{"formula": "V3SeBr7", "sg": "Cm", "xc": "r²SCAN+U+rVV10", "in-plane hole effective mass m*h,∥ [m_e]": 6.9, "DOS effective mass m*_DOS (holes) [m_e]": 3.6, "effective density of states in the valence band at 300 K [cm^-3]": 1.7e+20, "energy offset ΔE to the next same-spin valence band [eV]": 0.03, "energy distance to the opposite-spin VBM [eV]": 0.48}
{"formula": "FeUCl6", "sg": "C2/m", "xc": "r²SCAN+U+rVV10", "in-plane hole effective mass m*h,∥ [m_e]": 16, "DOS effective mass m*_DOS (holes) [m_e]": 13, "effective density of states in the valence band at 300 K [cm^-3]": 1.2e+21, "energy offset ΔE to the next same-spin valence band [eV]": 0.00, "energy distance to the opposite-spin VBM [eV]": 1.38}